Simulation summary

Sr2Ag4SbAs3 (space group P-4m2)
functional: r2SCAN meta-GGA
electrons per atom (filled shells, Ag 4d): 9.8
band centre from the Fermi level (filled shells, Ag 4d): -4.95 eV
electrons per atom (filled shells, Sb 5s): 1.8
band centre from the Fermi level (filled shells, Sb 5s): -9.33 eV
electrons per atom (filled shells, Sb 5p): 3.6
band centre from the Fermi level (filled shells, Sb 5p): -3.28 eV

TlSnSbBr6 (space group P42nm, No. 102)
functional: r2SCAN+rVV10
electrons per atom (filled shells, Tl 6s): 2.0
band centre from the valence band top (filled shells, Tl 6s): -4.23 eV
electrons per atom (filled shells, Tl 6p): 0.8
electrons per atom (filled shells, Sn 5s): 1.9
band centre from the valence band top (filled shells, Sn 5s): -5.61 eV
electrons per atom (filled shells, Sn 5p): 1.5

K2Nd(NO3)5·2H2O (space group Fdd2, No. 43)
functional: r2SCAN meta-GGA
electrons per atom (filled shells, K 3p): 6.0
band centre from the valence band top (filled shells, K 3p): -10.99 eV
electrons per atom (filled shells, Nd 5d): 1.1
band centre from the valence band top (filled shells, Nd 5d): -3.49 eV
electrons per atom (filled shells, N 2p): 1.8
band centre from the valence band top (filled shells, N 2p): -7.53 eV

PbMoP2O8 (space group C2/c, No. 15)
functional: r2SCAN+U
electrons per atom (filled shells, P 3p): 1.0
band centre from the valence band top (filled shells, P 3p): -6.31 eV
electrons per atom (filled shells, O 2p): 4.9
band centre from the valence band top (filled shells, O 2p): -4.20 eV

Sc2Fe2Co15 (space group R-3m, No. 166)
functional: r2SCAN meta-GGA
electrons per atom (filled shells, Sc 3d): 1.9
band centre from the Fermi level (filled shells, Sc 3d): -2.35 eV
electrons per atom (filled shells, Fe 3d): 6.7
band centre from the Fermi level (filled shells, Fe 3d): -3.09 eV
electrons per atom (filled shells, Co 3d): 7.8
band centre from the Fermi level (filled shells, Co 3d): -2.86 eV

Sc4Rh2AuIn (space group R-3m, No. 166)
functional: r2SCAN meta-GGA
electrons per atom (filled shells, In 5s): 1.2
band centre from the Fermi level (filled shells, In 5s): -6.30 eV
electrons per atom (filled shells, In 5p): 2.7
band centre from the Fermi level (filled shells, In 5p): -2.50 eV

Fr2RbAmF6 (space group R-3m, No. 166)
functional: r2SCAN meta-GGA
electrons per atom (filled shells, Rb 4p): 6.0
band centre from the valence band top (filled shells, Rb 4p): -10.48 eV
electrons per atom (filled shells, Am 6d): 1.0
band centre from the valence band top (filled shells, Am 6d): -5.48 eV
electrons per atom (filled shells, Am 5f): 6.2
band centre from the valence band top (filled shells, Am 5f): -0.50 eV

Sc3TaFe8 (space group R3m)
functional: r2SCAN meta-GGA
electrons per atom (filled shells, Sc 3d): 2.0
band centre from the Fermi level (filled shells, Sc 3d): -1.79 eV
electrons per atom (filled shells, Ta 5d): 4.1
band centre from the Fermi level (filled shells, Ta 5d): -2.43 eV
electrons per atom (filled shells, Fe 3d): 6.8
band centre from the Fermi level (filled shells, Fe 3d): -2.37 eV